## BiPbKF8 (No. 82)
r²SCAN results
magnetic moment: 0.00 μB per formula unit

## CuPt2Ni (No. 47)
GGA-PBEsol results
remark: another spin order may be lower
magnetic moment: 1.32 μB per formula unit